First-principles data

We ran DFT-HSE06 on Y2FeC2 (C2/m, #12) (remark: other calculations of this phase find no net moment) and found that its total spin moment per formula unit is 2.01 μB.
We ran DD-r2SCANH on SrMnTeO6 (P312, #149) (remark: other calculations of this phase find no net moment) and found that its total spin moment per formula unit is 3.00 μB.
When LiNiFe2O4 (I-4m2, #119) is calculated with DFT-r2SCAN (remark: the magnetic order is undecided), the total spin moment is 0.00 μB/formula unit.
When TiCrN2 (R-3m, #166) is calculated with r2SCAN+rVV10 (remark: doubtful), the net moment is 2.04 μB/formula unit.
When Ti2AlN (P6_3/mmc, #194) is calculated with r2SCAN+rVV10, the net moment per formula unit is 0.00 μB.
We ran DFT-HSE06 on InAs2O6 (P21/c) and found that its magnetic moment per formula unit is 0.00 μB.
When Ni7UO2(BO4)2(BO3)2 (Pnnm, #58) is calculated with r2SCAN+U, the net moment per formula unit is 0.00 μB.
We ran r2SCAN+rVV10 on GaCr2VO6 (R3, #146) and found that its total magnetic moment per formula unit is 2.0 μB.
When Hf4CuSi4 (C2/m, #12) is calculated with DFT-r2SCAN, the total magnetic moment is 0.00 μB/formula unit.
When ZrAl2Si (I4/mmm, #139) is calculated with DFT-r2SCAN, the net magnetic moment per formula unit is 0.00 μB.
When Sc2CrIr5B2 (P4/mbm) is calculated with DFT-r2SCAN, the net magnetic moment per formula unit is 0.00 μB.
We ran DFT-r2SCAN on Ti3Zn3C (Fd-3m, #227) and found that its magnetic moment per formula unit is 0.98 μB.